- S in #5: r²SCAN+rVV10 electron mass 17° off the c-axis 0.71 mₑ, mn* at 17° to the bc-plane normal 1.9 mₑ, electron effective mass along the b axis 2.2 mₑ
- CaO12Pd2Sr7 in #155, electrons in the conduction band: HSE06 + SOC (PF/τ)_max (300 K) 20 ×10¹⁰ W/(m K² s), (PF/τ)_max (600 K) 28 ×10¹⁰ W/(m K² s), (PF/τ)_max (900 K) 28 ×10¹⁰ W/(m K² s)
- VW in #129: r²SCAN D(EF) 0.90 per eV per atom
- hcp Al in P63/mmc, Ga substituting for Al, 1 in 48: DFT-LDA near-Fermi-level density of states (DOS, window half-width ≈ 0.4 eV) 0.438 states/eV per atom